Computed values

r²SCAN+rVV10 run on orthorhombic Sr2GeSe4 [Ama2, #40], neutral Se vacancy, 4b lattice site, (x, y, z) = (0.25, 0.08, 0.81), Se-rich chemical potential limit finished: formation energy E_f = 1.83 eV
hybrid DFT (HSE06) run on trigonal Ca3PdGa3Ge2 [P31m, #157], neutral Ge antisite on the Pd site, 54-atom supercell, referenced to the pure elements (remark: doubtful: it includes the strain energy of another functional's geometry) finished: formation energy E_f = 1.10 eV